Calculated properties

r2SCAN gives AgAu4Zn3 (space group I4/mmm, #139) a unit cell volume (Z = 2) of 257.6 Å³ and a volume per atom of 16.10 Å³.
PBEsol predicts that Ti10PbSi (space group C2/m, #12) (remark: doubtful: it relaxed to a cell whose proportions differ from the given one's by over 8%) has a unit cell volume (Z = 2) of 399.2 Å³.
PBE+U gives NiHfNb2O8 (space group P2, #3) a unit cell volume of 142.7 Å³, a number of formula units Z of 1 and a volume per atom of 11.89 Å³.
MACE-MPA-0+D3(BJ) (machine-learned potential) gives Al2GaP2As (space group P3m1, #156) a unit cell volume of 125.9 Å³, a number of formula units Z of 1 and a volume per atom of 20.98 Å³.
PBE gives WFe2Be (space group Fm-3m) a unit cell volume of 180.8 Å³ and a number of atoms in the cell of 16.
rMS-RPBEl gives CaAgIn (space group I4/mmm, #139) a unit cell volume (Z = 4) of 323.3 Å³ and a volume per atom of 26.94 Å³.
PBEsol gives Hg2Zn2S3Se (space group P3m1) a unit cell volume of 183.8 Å³, a number of formula units Z of 1 and a volume per atom of 22.98 Å³.
r2SCAN gives PtGe3 (space group R-3m, #166) a unit cell volume (hexagonal axes) of 486.5 Å³ and a number of formula units Z of 6.
MACE-MPA-0 (machine-learned potential) predicts that gamma-Cu3Sn (space group Fm-3m, #225) has a unit cell volume (Z = 4) of 232.3 Å³.
LDA predicts that Bi2SbS3 (space group P-3m1, #164) has a unit cell volume of 138.0 Å³ and a number of atoms in the cell of 6.
PBEsol gives Cs2O6IBr (space group Cm, #8) a unit cell volume of 391.9 Å³ and a number of formula units Z of 2.
r2SCAN gives Li2Ti3Bi2Te2 (space group P-3m1, #164) a unit cell volume (Z = 1) of 212.8 Å³ and a volume per atom of 23.64 Å³.